DFT results

molybdenum tetrabromide (Cmc21, No. 36) / r²SCAN+U+rVV10 / other spins edge below the valence band top 0.41 eV / other spins edge above the conduction band bottom 1.99 eV
Rb2AgPuBr6 (P21/c, No. 14) / r²SCAN+U / other spins edge below the valence band top 0.41 eV / other spins edge above the conduction band bottom 1.59 eV
V4O3F9 (P1, No. 1) / r²SCAN+U / other spins edge below the valence band top 2.52 eV / other spins edge above the conduction band bottom 1.04 eV
C22H34MnN6O12 (P-1, No. 2) / r²SCAN+rVV10 / other spins edge below the valence band top 1.72 eV / other spins edge above the conduction band bottom 0.02 eV
EuSO4 (Pnma) / r2SCAN / other spins edge below the valence band top 4.86 eV / other spins edge above the conduction band bottom 0.40 eV
Cs2PuCl5 (Pnma, No. 62) / r²SCAN+U / other spins edge below the valence band top 1.80 eV / other spins edge above the conduction band bottom 1.62 eV
Sr5Mn3O12F (P63/m, No. 176) / r²SCAN+U / other spins edge below the valence band top 1.20 eV / other spins edge above the conduction band bottom 0.80 eV
RbKCuF6 (P312) / r2SCAN / other spins edge below the valence band top 0.61 eV / other spins edge above the conduction band bottom 0.55 eV
Li4RhZrO6 (C2, No. 5) / r2SCAN / other spins edge below the valence band top 0.21 eV / other spins edge above the conduction band bottom 2.05 eV
Rb2PaNp2Se6 (C2/m, No. 12) / r²SCAN+rVV10 / other spins edge below the valence band top 1.99 eV / other spins edge above the conduction band bottom 0.45 eV
Ba3YFe2O9 (P3m1, No. 156) / r²SCAN+U / other spins edge below the valence band top 0.54 eV / other spins edge above the conduction band bottom 0.48 eV
NiCo2Mn3(PO4)6 (P1, No. 1) / r²SCAN+U / other spins edge below the valence band top 0.02 eV / other spins edge above the conduction band bottom 0.99 eV
RbBiCrCl6 (C2, No. 5) / r²SCAN+U+rVV10 / other spins edge below the valence band top 1.90 eV / other spins edge above the conduction band bottom 0.95 eV
BaMgF6 (C2/m, No. 12) / r2SCAN / other spins edge below the valence band top 0.03 eV / other spins edge above the conduction band bottom 7.05 eV
La4FeOS6 (P63mc) / r2SCAN / other spins edge below the valence band top 0.55 eV / other spins edge above the conduction band bottom 1.54 eV
CuCoF4 (Cmmm, No. 65) / r²SCAN+U / other spins edge below the valence band top 0.36 eV / other spins edge above the conduction band bottom 2.56 eV